Simulation summary

compound; symmetry; system; theory; remark; result
Na6CrS4; P63mc; no spin; r2SCAN; -; "a 8.873 Å; unit-cell edge length c 6.842 Å; density 2.265 g/cc; mean nearest-neighbour (NN) spacing 2.570 Å"
Mg3 S1 Se2; Cc; point defect Al_Mg, site 4a at 0.0 0.24 0.51, in the growth that favours it most; r²SCAN+rVV10 with HSE06 band edges; further charges may be stable; formation energy with the Fermi level at midgap -0.46 eV
Si1 Ti5; R32; (0001) slab, outermost layer 3 Ti, subsurface Ti; r2SCAN; -; vacuum work function 4.5 eV
Br5 I2 Mn2 Rb3; I4/mmm; -; r²SCAN+U+rVV10; -; "me* (∥ ab) 0.34 m0; electron effective mass along [001] 1.4 m0"
Cr2O3; R-3c; at 600 K; r²SCAN+U; -; "κL along a in a single 100 nm grain 13 W/(m K); single-grain lattice thermal conductivity κl (b axis, 100 nm grain) 13 W/(m K); lattice contribution to the thermal conductivity along c within one grain of size 100 nm 16 W/(m K)"
C6H16Cu2F4N2O6P2; P21/c; -; HSE06; -; calculated minimum vertical gap between the valence and conduction bands 4.99 eV
Al3 As1 In1 P3; Pmm2; +0.75% biaxial strain in the (001) plane; PBEsol; -; static εr 12
LiRaFeF6; P312; -; HSE06; -; maximum magnitude of the atomic-sphere moment μ(Fe) 4.12 μB
Ir1 Sc2 Zn1; Fm3̄m; -; PBEsol; -; "electronic DOS in a window of about ±0.2 eV centered on the Fermi energy 0.553 states/eV per atom; average electron speed at the Fermi level 5.117 10⁵ m/s; polarization-averaged intraband plasma energy 4.859 eV; direction-averaged ρλ 11.17 10⁻¹⁶ Ω m²"
Cs2Zr(BO3)2; R-3m; -; HSE06; -; "calculated minimum vertical gap between the valence and conduction bands 5.19 eV; calculated E_gap with SO coupling 5.19 eV"
C₉H₁₄N₃O₁₀S₃Sm; P1̄; -; r²SCAN+rVV10 shifted to the HSE06 gap; -; "index of refraction at 589 nm for light polarized 34° from the c-axis 1.66; n (λ = 589 nm, E at 46° to a) 1.84; index of refraction at 589 nm along a principal axis tilted 47° from b 1.93"
Na3SbS4; I-43m; holes; r²SCAN + spin-orbit coupling; -; "thermopower S with 1e+18 carriers/cm³ at 900 K 776 uV/K; thermopower S with 1e+19 carriers/cm³ at 900 K 578 uV/K; thermopower S with 1e+20 carriers/cm³ at 900 K 380 uV/K; thermopower S with 1e+21 carriers/cm³ at 900 K 192 uV/K"
Mg1 Zr2; R3̄m; -; r2SCAN; -; "plasma frequency along the a axis 4.1 eV; plasma frequency ωp along c 1.6 eV"
ScMoF6; Fm-3m; (100) surface, ending in half a plane of F over ScMoF4 and 2 F, from the bulk band edges; HSE06; -; surface electron affinity 3.9 eV
Co4 Cu1 Ti3; R3̄m; (011̄8) slab; r2SCAN; -; surface energy per unit area 2.4 J m-2
Ag1 Al4 Ni3; R3m; (112̄0) slab, 4.1 Å film; PBEsol; doubtful: the cells may differ in a second way, such as a distortion that only some of them made, so their differences needn't come from the stated change; vacuum work function 4.3 eV
Au1 Ta5; C2/m; -; HSE06; -; ΔEf -0.1 eV atom⁻¹
Ba1 Mn2 O6 Tb1; Cmmm; -; r²SCAN+U; -; density 7.20 g/cc
C₁₆H₂₂Fe₃N₂O₂₀P₄; P1̄; -; r²SCAN+rVV10; -; "C 2p orbital occupancy per atom 2.4; normalized first moment of the occupied C 2p projected density of states about EF -7.58 eV; P 3p orbital occupancy per atom 1.2; normalized first moment of the occupied P 3p projected density of states about EF -8.26 eV; O 2p orbital occupancy per atom 4.8; normalized first moment of the occupied O 2p projected density of states about EF -6.42 eV"
V2Co3Ir3; Pmmm; -; r2SCAN; -; density of states at the Fermi level 0.47 per eV per atom
Pb4 Se2 Sn1 Te3; R3m; -4.5% biaxial strain in the (0001) plane; HSEsol+SOC; -; "strain energy per atom 29.09 meV atom⁻¹; mean in-plane stress σ∥ (positive = tensile) -3.647 GPa"
Al6 Cu1 Rh1; Fm3̄m; -; r2SCAN; -; "density 4.715 g/cc; mean nearest-neighbour (NN) spacing 2.734 Å; a 7.734 Å; Rh-site bond length averaged over the 12 nearest neighbours 2.734 Å"
Rb3Al2P3; P21/m; -; r²SCAN+rVV10; -; ΔEf -0.7 eV atom⁻¹
Cu6SnSi; Pmm2; -; r2SCAN; -; "ε′(633 nm) 4.2; imaginary part of the dielectric function at 633 nm 12"